Calculated properties

According to r2SCAN meta-GGA, K₂SrP₄O₁₂ (I-4) has a static k value of 5.9.
According to r2SCAN meta-GGA, In₂P₂O₇ (P2₁/c) has a static k value of 15.3.
At the r2SCAN meta-GGA level, ZnGaAsS (R3m) shows a static k value of 11.0.
At the GGA-PBEsol level, the cesium zinc aluminum fluoride CsZnAlF₆ (P312) shows a static k value of 5.6.